Computed values

[r2SCAN] KGd(CO3)2 (space group Pmc2_1): cell volume per atom = 13 Å^3/atom
[r²SCAN+rVV10] Tl3TmBi2Se6 (space group C2/m): average Tl Bader charge = 0.56 e, average Tm Bader charge = 1.89 e, average Bi Bader charge = 1.16 e, average Se Bader charge = -0.98 e
[r²SCAN+SOC] SrYScTe4 (space group P2/m) (remark: The undoped crystal's own electrons and holes change the coefficient by 10 μV/K or more up to 10¹⁸ per cm³ at 600 K and up to 10¹⁹ at 900 K, and the second set's often at heavier doping and lower temperature too. Those values hang on the gap, and on giving electrons and holes the same relaxation time. r2SCAN usually makes a gap too narrow. HSE06 gives these bands a gap of 0.73 eV): Seebeck coefficient α at room temperature without doping = 142 uV/K, Seebeck coefficient α at 600 K without doping = 47 uV/K, Seebeck coefficient α at 900 K without doping = 11 uV/K
[r2SCAN] Nb2Au4Cd3 (space group P-3m1): mass per unit volume = 13.07 g/cm^3, ⟨d_NN⟩ = 2.842 angstrom, a-axis lattice constant = 4.663 angstrom, c-axis lattice parameter = 8.842 angstrom, ⟨d⟩ from the Nb site to its 14 NNs = 3.075 angstrom
[r²SCAN+SOC] Pb6Se5 (space group C2/m), mobile holes (h⁺) (remark: The undoped crystal's own electrons and holes change the coefficient by 10 μV/K or more up to 10²⁰ per cm³ at 300 K, up to 10²¹ at 600 K and up to 10²¹ at 900 K, and the second set's often at heavier doping and lower temperature too. Those values, of which some even have their sign reversed, hang on the overlap, and on giving electrons and holes the same relaxation time. r2SCAN can close a real gap. HSE06 gives these bands no gap): thermoelectric power (TEP) at room temperature with doping of 1e+18 per cubic centimetre = -15 uV/K, thermoelectric power (TEP) at room temperature with doping of 1e+19 per cubic centimetre = -14 uV/K, thermoelectric power (TEP) at room temperature with doping of 1e+20 per cubic centimetre = -5 uV/K, thermoelectric power (TEP) at room temperature with doping of 1e+21 per cubic centimetre = 26 uV/K
[r²SCAN+rVV10] Rb8O3Br2 (space group P6_3mc): Rb 4p orbital occupancy per atom = 6.0, centroid of the occupied Rb 4p PDOS (E_VBM = 0) = -11.16 eV, O 2p orbital occupancy per atom = 5.4, centroid of the occupied O 2p PDOS (E_VBM = 0) = -0.24 eV, Br 4p orbital occupancy per atom = 5.8, centroid of the occupied Br 4p PDOS (E_VBM = 0) = -3.42 eV
[r²SCAN+rVV10] RaPb2S3 (space group Immm): effective mass of holes in the b direction = 0.34 m_0, c-axis hole effective mass = 0.40 m_0, hole effective mass along the a axis = 0.79 m_0
[r2SCAN] Ca2ScF7 (space group P2_1/c): bulk modulus = 85 GPa